Calculated properties

Compound; Space group; Method; Result
KNaNbCl6; P-31c; r²SCAN+rVV10; "me* (∥ ab) 5.3 m0; effective electron mass in the c direction 8.4 m0"
stibiocolumbite (NbSbO4); -; r²SCAN; "electron effective mass along the b axis 3.0 m0; effective electron mass in the c direction 5.0 m0; electron effective mass along the a axis 7.2 m0"
C14H13BrN2PdS; P-1; r²SCAN+rVV10; me* at 2° from a 4.2 m0
C5H8N10; P2_1; r²SCAN+rVV10; "electron effective mass along the a axis 7.0 m0; electron effective mass along the b axis 44 m0"
FePSe; P2_1/c; r²SCAN; "electron effective mass at 6° from [101] 2.4 m0; electron effective mass along the b axis 2.9 m0; electron effective mass at 6° from [10−1] 3.6 m0"
CsAg2AlF6; R-3; r²SCAN; "me* (∥ ab) 0.53 m0; effective electron mass in the c direction 0.55 m0"
C12H16FeN2O8; P-1; r²SCAN+rVV10; "electron effective mass at 16° from the normal to the ab plane 2.2 m0; me* at 17° from a 13 m0; electron effective mass at 14° from the b axis 16 m0"
Li5CrCl8; Cmmm; r²SCAN+U; "effective electron mass in the c direction 2.9 m0; electron effective mass along the a axis 3.5 m0"